Computed values

Crystal	Space group	Case	Theory	Remark	Result
TaNbCN	R-3m	-	PET-OMat-S (machine-learned potential)	-	average volume per atom 11.2 A^3/atom
Cu₂B₂SeS₃	C2	F(S), site 4c at 0.25 0.77 0.31	r2SCAN with HSE06 band edges	further charges may be stable	ε(1+/1-) − Ev 1.76 eV; Ec − ε(1+/1-) 0.81 eV